Computed values

Formula  Space group  Case  Theory  Remark  Result
ZrSc<sub>8</sub>N<sub>6</sub>  #148  -  DFT (r2SCAN)  -  interband ε<sub>2</sub> at 3 eV 3.8; interband ε<sub>2</sub> at 5 eV 7.0
Zn2SiTe4  P-42m  -  r2SCAN+rVV10  -  energy above the convex hull 123 meV atom⁻¹; cohesive energy 2.82 eV atom⁻¹; volumetric mass density 5.10 g/cm^3; E<sub>form</sub> (SOC) -0.210 eV atom⁻¹
I4/mmm Hf<sub>3</sub>Te<sub>2</sub>(001)/P-3m1 Ag<sub>2</sub>BaS<sub>2</sub>(0001) interface  -  -  r2SCAN+rVV10 with HSE06 band edges  this method failed a lab check: a barrier's change between two metals on one substrate  Schottky barrier height for electrons 1.01 eV; Schottky barrier height for holes 0.98 eV
Hf2Au  I4/mmm  (101) surface, ending in Au over Hf  DFT (r2SCAN)  -  work function 4.3 eV
VCl<sub>4</sub>  #2  -  r2SCAN+U+rVV10  -  conduction-band effective mass at 15° from the a axis 6.6 m0; effective electron mass at 22° to the b* axis 8.4 m0; m<sub>e</sub>* at 20° from [1−1−1] 24 m0
In<sub>2</sub>CaSb<sub>2</sub>  #166  -  r2SCAN+rVV10  -  calcium 3d density of states at the Fermi energy per eV per calcium atom 0.010; indium 5s density of states at the Fermi energy per eV per indium atom 0.029; indium 5p density of states at the Fermi energy per eV per indium atom 0.008; antimony 5s density of states at the Fermi energy per eV per antimony atom 0.003; antimony 5p density of states at the Fermi energy per eV per antimony atom 0.032
La-doped SiO2 glass (7 cation % La)  -  -  r2SCAN+rVV10  a learned potential made the glass; the cells have voids; this method failed its lab check; its conductivities tend to be low  diffuson thermal conductivity (Allen-Feldman) at 300 K 0.865 W m⁻¹ K⁻¹; D<sub>th</sub> at 300 K 0.526 mm²/s
PdHg<sub>2</sub>Cs<sub>3</sub>F<sub>9</sub>  #164  -  r2SCAN shifted to the HSE06 gap  -  calculated absorption onset energy minus bandgap 0.51 eV; energy at which direct absorption first reaches 10 per micrometre 3.46 eV; absorption coefficient at 589 nm from direct transitions 0.00 per μm; limiting efficiency of a 0.5-micrometre-thick solar cell based on the direct absorption spectrum 3.9 %
Sc<sub>2</sub>PbTe<sub>4</sub>  #63  -  r2SCAN+rVV10  -  energy above the convex hull 39 meV atom⁻¹; cohesive energy 4.21 eV atom⁻¹; volumetric mass density 6.31 g/cm^3; E<sub>form</sub> (SOC) -1.098 eV atom⁻¹
SnMn<sub>2</sub>CdCl<sub>8</sub>  #10  -  hybrid DFT (HSE06)  -  calculated band gap E<sub>g</sub> 3.7 eV
UCs<sub>2</sub>SBr<sub>5</sub>  #107  -  r2SCAN+U  -  electron band mass 6.10 m0
CdMg<sub>2</sub>O<sub>3</sub>  #164  N on the O site (NO), crystallographic site 2d, x/a = 1/3, y/b = 2/3, z/c = 0.81  hybrid DFT (HSE06)  -  transition level ε(1+/3+) measured down from the CBM 3.18 eV; transition level ε(0/1+) measured from the VBM 0.96 eV; transition level ε(0/1+) measured down from the CBM 2.68 eV; transition level ε(1-/0) measured from the VBM 1.79 eV; transition level ε(1-/0) measured down from the CBM 1.86 eV
ZnRe<sub>2</sub>Hf<sub>3</sub>  #123  -  DFT (r2SCAN)  -  Hf 5d PDOS per atom integrated over occupied states 3.1; occupied Hf 5d band center relative to the Fermi level -2.14 eV; Re 5d PDOS per atom integrated over occupied states 6.1; occupied Re 5d band center relative to the Fermi level -1.87 eV; Zn 3d PDOS per atom integrated over occupied states 9.9; occupied Zn 3d band center relative to the Fermi level -7.14 eV
BiMg<sub>14</sub>Sb  #187  -  DFT (r2SCAN)  -  interband ε<sub>2</sub> at 0.5 eV 91; interband ε<sub>2</sub> at 0.75 eV 108; interband ε<sub>2</sub> at 1 eV 80; interband ε<sub>2</sub> at 1.25 eV 57; interband ε<sub>2</sub> at 1.5 eV 42; interband ε<sub>2</sub> at 2 eV 26
HgAg<sub>2</sub>Cs<sub>3</sub>F<sub>9</sub>  #164  -  hybrid DFT (HSE06)  -  highest Ag on-site moment magnitude within atom-centered spheres 0.53 μ_B; highest F on-site moment magnitude within atom-centered spheres 0.16 μ_B
Al<sub>16</sub>Rh<sub>7</sub>Ti<sub>6</sub>  #225  -  DFT (r2SCAN)  -  zz component of the Ti electric-field-gradient tensor in its principal axis system 3.87 ×10²¹ V/m²; titanium electric field gradient (EFG) asymmetry parameter 0.00; Ti NQCC (absolute value) 23.1 MHz; Ti NQR frequency ν<sub>NQR</sub> (highest line) 4.95 MHz
AlYLaCd  #216  -  DFT-PBEsol  -  electron-phonon resistivity at 300 K 68 μΩ-cm
glassy La–Hf–O (18.2 at.% La, 18.2 at.% Hf and 63.6 at.% O)  -  Ce on the Hf site (CeHf), mean value for the sites sampled  hybrid DFT (HSE06)  this method missed its lab check; a learned potential made the glass; only 2 of 6 sites gave a value  vertical trap level above the valence band edge for q = 0 → +1 -0.15 eV; unrelaxed charge transition level, energy below E<sub>CBM</sub>, 0 → +1 in the 0 geometry 5.47 eV
CoAl(110) on HfC(110) (rock salt structure)  -  -  r2SCAN+rVV10  -  separation between the metal and substrate slabs 1.97 Å
W<sub>2</sub>CrNaO<sub>8</sub>  #13  -  r2SCAN+U  -  calculated smallest valence-to-conduction band separation at the same k-point 2.43 eV; bandgap calculated with spin–orbit coupling (SOC) 2.40 eV
Sn<sub>2</sub>NiSr  #63  -  DFT (r2SCAN)  -  Drude plasma energy ħΩ_p 4.34 eV; √⟨v_F²⟩ 5.94 ×10⁵ m/s; figure of merit ρ<sub>0λ</sub> 16.4 ×10⁻¹⁶ Ω m²; minimum plasma energy ħω_p 3.78 eV; maximum plasma frequency 4.82 eV; ρλ product along the best axis 13.3 ×10⁻¹⁶ Ω m²
Zn<sub>2</sub>IrTi<sub>2</sub>  #65  -  DFT (r2SCAN)  -  largest sphere-integrated spin magnetisation 0.58 μ_B
Ru<sub>3</sub>NbTa<sub>2</sub>  #51  -  DFT (r2SCAN)  -  mean Bader basin volume V<sub>Bader</sub> of Ta 13.8 Å^3; mean Bader basin volume V<sub>Bader</sub> of Nb 12.5 Å^3; mean Bader basin volume V<sub>Bader</sub> of Ru 18.1 Å^3
ordered Y<sub>2</sub>Se<sub>0.5</sub>Te<sub>2.5</sub>  #12  biaxially strained by +2.4% in the (010) plane  SG4  -  electronic density of states near the Fermi level (within about 0.2 eV) 0.147 states/eV per atom